First-principles data

Crystal	Symmetry	Case	Theory	Remark	Result
CuAgGeSe₃	#9	germanium-on-copper antisite, in the growth limit that most favours this defect	r2SCAN with HSE06 band edges	further charges may be stable	defect formation energy at the valence band maximum (q = +1) 0.77 eV; defect formation energy at the valence band maximum (q = 0) 1.22 eV
HgAg₂SiS₄	#121	silver vacancy, in the growth limit that most favours this defect	r2SCAN with HSE06 band edges	-	defect formation energy at the valence band maximum (q = +1) 0.89 eV; defect formation energy at the valence band maximum (q = 0) 0.87 eV; defect formation energy at the valence band maximum (q = -1) 0.97 eV
Au(SeO3)Cl	P-1	interstitial Au, in equilibrium with the phases into which the crystal would decompose	r2SCAN+rVV10 with HSE06 band edges	further charges may be stable	defect formation energy at the valence band maximum (q = +1) -1.10 eV
DyRbS₂	#166	rubidium-on-dysprosium antisite, in the growth limit that most favours this defect	r2SCAN+rVV10 with HSE06 band edges	further charges may be stable	defect formation energy at the valence band maximum (q = -1) 3.51 eV; defect formation energy at the valence band maximum (q = -2) 4.53 eV
Ca₄GeN₄	#14	calcium vacancy, 4e position (0.35, 0.66, 0.23), grown under conditions most conducive to this defect	r2SCAN with HSE06 band edges	-	defect formation energy at the valence band maximum (q = +1) 3.02 eV; defect formation energy at the valence band maximum (q = -1) 5.02 eV; defect formation energy at the valence band maximum (q = -2) 6.18 eV
K₂Rb₂OI₂	#139	oxygen vacancy, in the growth limit that most favours this defect	r2SCAN+rVV10 with HSE06 band edges	further charges may be stable	defect formation energy at the valence band maximum (q = +2) -1.60 eV; defect formation energy at the valence band maximum (q = +1) -1.15 eV; defect formation energy at the valence band maximum (q = 0) 1.00 eV
NaCl-type RbH	-	cadmium dopant on a rubidium site, equilibrated with the crystal's decomposition phases	r2SCAN+rVV10 with HSE06 band edges	-	defect formation energy at the valence band maximum (q = +1) -0.94 eV; defect formation energy at the valence band maximum (q = 0) 2.04 eV; defect formation energy at the valence band maximum (q = -1) 4.60 eV
SrCaC₂O₆	#26	chlorine dopant on an oxygen site, 2b position, fractional coordinates 0.5, 0.15, 0.88, optimal growth conditions for forming the defect	r2SCAN with HSE06 band edges	further charges may be stable	defect formation energy at the valence band maximum (q = +1) -0.20 eV; defect formation energy at the valence band maximum (q = 0) 3.50 eV; defect formation energy at the valence band maximum (q = -1) 7.27 eV
CuY₃O₆	#2	oxygen self-interstitial, equilibrated with the crystal's decomposition phases	r2SCAN with HSE06 band edges	further charges may be stable	defect formation energy at the valence band maximum (q = 0) 0.95 eV; defect formation energy at the valence band maximum (q = -1) 2.72 eV; defect formation energy at the valence band maximum (q = -2) 4.72 eV
Ga₂ZnS₄	#111	nitrogen dopant on a sulfur site, in the growth limit that most favours this defect	r2SCAN with HSE06 band edges	-	defect formation energy at the valence band maximum (q = +2) 2.33 eV; defect formation energy at the valence band maximum (q = 0) 2.56 eV; defect formation energy at the valence band maximum (q = -1) 3.90 eV
Sc2GeSe4	Fd-3m	Ge on Se's site, in the growth that favours it most	r2SCAN+rVV10 with HSE06 band edges	-	defect formation energy at the valence band maximum (q = +2) 2.76 eV; defect formation energy at the valence band maximum (q = +1) 2.57 eV; defect formation energy at the valence band maximum (q = 0) 2.65 eV; defect formation energy at the valence band maximum (q = -1) 3.16 eV; defect formation energy at the valence band maximum (q = -2) 3.81 eV
Zn₃Mg₂SeS₄	#119	lithium dopant on a zinc site, 4e position (0, 0, 0.41), grown under conditions most conducive to this defect	r2SCAN with HSE06 band edges	-	defect formation energy at the valence band maximum (q = +1) 1.21 eV; defect formation energy at the valence band maximum (q = 0) 1.26 eV; defect formation energy at the valence band maximum (q = -1) 1.85 eV
1T-ZrS2	P-3m1	Ta on Zr's site, in the growth that favours it most	r2SCAN+rVV10 with HSE06 band edges	-	defect formation energy at the valence band maximum (q = +1) -0.83 eV; defect formation energy at the valence band maximum (q = 0) 0.54 eV; defect formation energy at the valence band maximum (q = -1) 2.56 eV
Ba₅Si₂N₆	#19	nitrogen-on-silicon antisite, Wyckoff 4a, (x, y, z) = (0.19, 0.38, 0.15), μ_i fixed by the compound's decomposition products	r2SCAN with HSE06 band edges	-	defect formation energy at the valence band maximum (q = +1) 1.78 eV; defect formation energy at the valence band maximum (q = 0) 3.38 eV; defect formation energy at the valence band maximum (q = -1) 4.46 eV; defect formation energy at the valence band maximum (q = -2) 6.95 eV; defect formation energy at the valence band maximum (q = -3) 8.90 eV
Ti₂Sm₂O₅S₂	#139	oxygen vacancy, 8g site at (0, 0.5, 0.1), under growth conditions most favorable to the defect	r2SCAN with HSE06 band edges	further charges may be stable	defect formation energy at the valence band maximum (q = +2) -1.75 eV; defect formation energy at the valence band maximum (q = 0) 1.43 eV
GaInZn₃O₆	#160	aluminum dopant on a zinc site, lattice site 3a (0 0 0.12), growth environment most favourable for its incorporation	r2SCAN with HSE06 band edges	further charges may be stable	defect formation energy at the valence band maximum (q = +1) -2.46 eV
ordered CdTe₀.₅Se₀.₅	#122	selenium-on-cadmium antisite, in the growth limit that most favours this defect	r2SCAN+rVV10 with HSE06 band edges	further charges may be stable	defect formation energy at the valence band maximum (q = +2) 1.66 eV; defect formation energy at the valence band maximum (q = +1) 1.71 eV; defect formation energy at the valence band maximum (q = 0) 1.94 eV; defect formation energy at the valence band maximum (q = -1) 3.29 eV; defect formation energy at the valence band maximum (q = -2) 4.59 eV
Zn₄CdTe₄S	#44	fluorine dopant on a sulfur site, in the growth limit that most favours this defect	r2SCAN+rVV10 with HSE06 band edges	-	defect formation energy at the valence band maximum (q = +1) 0.28 eV; defect formation energy at the valence band maximum (q = 0) 1.62 eV; defect formation energy at the valence band maximum (q = -1) 2.55 eV
TaAgO₃	#167	hydrogen in an interstitial position, equilibrated with the crystal's decomposition phases	r2SCAN with HSE06 band edges	further charges may be stable	defect formation energy at the valence band maximum (q = +1) -0.81 eV; defect formation energy at the valence band maximum (q = -1) 5.81 eV
AgAlSiSe4	I-4	Si vacancy, in the growth that favours it most	r2SCAN+rVV10 with HSE06 band edges	further charges may be stable	defect formation energy at the valence band maximum (q = -3) 7.63 eV; defect formation energy at the valence band maximum (q = -4) 10.32 eV
CaCu2O4	I41/a	Ca on Cu's site, in equilibrium with the phases into which the crystal would decompose	r2SCAN with HSE06 band edges	further charges may be stable	defect formation energy at the valence band maximum (q = -1) 4.35 eV
wurtzite GaP	#186	tin dopant on a gallium site, in the growth limit that most favours this defect	r2SCAN with HSE06 band edges	-	defect formation energy at the valence band maximum (q = +1) -0.52 eV; defect formation energy at the valence band maximum (q = 0) 1.42 eV; defect formation energy at the valence band maximum (q = -1) 3.41 eV; defect formation energy at the valence band maximum (q = -2) 6.22 eV
Sr₃SbBO₃	#194	oxygen-on-antimony antisite, in the growth limit that most favours this defect	r2SCAN with HSE06 band edges	-	defect formation energy at the valence band maximum (q = +1) 1.26 eV; defect formation energy at the valence band maximum (q = 0) 2.69 eV; defect formation energy at the valence band maximum (q = -1) 4.98 eV; defect formation energy at the valence band maximum (q = -2) 8.04 eV
Li2CaGeO4	I-42m	Ge on Li's site, in the growth that favours it most	r2SCAN with HSE06 band edges	-	defect formation energy at the valence band maximum (q = +3) -6.18 eV; defect formation energy at the valence band maximum (q = +2) -3.48 eV; defect formation energy at the valence band maximum (q = +1) -0.76 eV; defect formation energy at the valence band maximum (q = 0) 4.18 eV; defect formation energy at the valence band maximum (q = -1) 9.28 eV; defect formation energy at the valence band maximum (q = -2) 14.40 eV
SnCdF₆	#148	tin-on-cadmium antisite, in the growth limit that most favours this defect	r2SCAN with HSE06 band edges	further charges may be stable	defect formation energy at the valence band maximum (q = +2) -7.92 eV; defect formation energy at the valence band maximum (q = +1) -3.69 eV
δ-GeS₂	#142	sulfur vacancy, defect on 16d at 0, 0.25, 0.01, under the growth conditions where it forms most easily	r2SCAN+rVV10 with HSE06 band edges	further charges may be stable	defect formation energy at the valence band maximum (q = +2) -0.60 eV; defect formation energy at the valence band maximum (q = +1) 0.72 eV; defect formation energy at the valence band maximum (q = 0) 0.93 eV; defect formation energy at the valence band maximum (q = -1) 3.36 eV; defect formation energy at the valence band maximum (q = -2) 6.40 eV
M'-TaLuO₄	#13	oxygen self-interstitial, in the growth limit that most favours this defect	r2SCAN with HSE06 band edges	-	defect formation energy at the valence band maximum (q = +2) 1.15 eV; defect formation energy at the valence band maximum (q = +1) 1.69 eV; defect formation energy at the valence band maximum (q = 0) 2.66 eV; defect formation energy at the valence band maximum (q = -1) 5.42 eV; defect formation energy at the valence band maximum (q = -2) 7.83 eV
tetragonal GaAgS₂	-	gallium vacancy, in the growth limit that most favours this defect	r2SCAN with HSE06 band edges	further charges may be stable	defect formation energy at the valence band maximum (q = +3) 1.89 eV; defect formation energy at the valence band maximum (q = +2) 1.86 eV; defect formation energy at the valence band maximum (q = +1) 1.86 eV; defect formation energy at the valence band maximum (q = 0) 2.50 eV; defect formation energy at the valence band maximum (q = -2) 4.54 eV
Sn₂ZnMgAs₄	#82	magnesium-on-tin antisite, 2d (0, 0.5, 0.75), growth limit minimizing the defect's ΔH_f	r2SCAN+rVV10 with HSE06 band edges	further charges may be stable	defect formation energy at the valence band maximum (q = -1) 2.01 eV; defect formation energy at the valence band maximum (q = -2) 2.33 eV
HfCu₂Se₃	#12	copper-on-hafnium antisite, in the growth limit that most favours this defect	r2SCAN with HSE06 band edges	-	defect formation energy at the valence band maximum (q = -2) 2.29 eV; defect formation energy at the valence band maximum (q = -3) 3.65 eV
RhAs₂	#14	selenium dopant on an arsenic site, 4e position (0.34, 0.63, 0.13), grown under conditions most conducive to this defect	r2SCAN with HSE06 band edges	further charges may be stable	defect formation energy at the valence band maximum (q = +1) 0.04 eV; defect formation energy at the valence band maximum (q = 0) 0.75 eV
Nb₄SrO₁₁	#182	strontium vacancy, in the growth limit that most favours this defect	r2SCAN with HSE06 band edges	further charges may be stable	defect formation energy at the valence band maximum (q = +2) 0.76 eV; defect formation energy at the valence band maximum (q = +1) 2.11 eV; defect formation energy at the valence band maximum (q = 0) 3.79 eV; defect formation energy at the valence band maximum (q = -2) 5.84 eV